Computed values

* Ba1 O4 Sr1 Zr1 (space group I4mm): HSE06 calculated energy band gap 4.7 eV